r2SCAN+rVV10 run on Cl3 Cu1 Ga1 I1 in P1, triclinic finished: E_above_hull = 12 meV atom⁻¹, E_coh per atom = 3.06 eV atom⁻¹, ρ_calc = 3.73 g cm⁻³, E_form (SOC) = -0.963 eV atom⁻¹
r2SCAN run on Co1 Na6 Se4 in P63mc, hexagonal finished: E_above_hull = 0.0 meV atom⁻¹, E_coh per atom = 3.04 eV atom⁻¹, ρ_calc = 3.22 g cm⁻³